r2SCAN+rVV10 with dielectric-dependent hybrid r2SCAN band edges run on film of GaP (110) on Ga₂AsP (100) [zincblende (110)] (remark: not checked against measurements) finished: valence offset (film less substrate) = -0.36 eV, conduction offset (film less substrate) = 0.10 eV